crystal & symmetry & theory & remark & result \\
\hline
fluorite-type Ga₂Au & - & DFT-r2SCAN & - & unit-cell volume (Z = 4) 227.2 Å³ \\
cubic Mg₃CaTe₄ & #221 & DFT (LDA) & - & unit-cell volume (8 atoms) 211.5 Å³ \\
Ba3FeSb2O6 & P-3m1 & MACE-MPA-0 (machine-learned potential) & not the ground state & unit-cell volume 222.3 Å³; number of atoms in the cell 12 \\
hexagonal CdTlZr₄C₂ & #187 & DFT-r2SCAN & - & unit-cell volume (Z = 1) 147.9 Å³ \\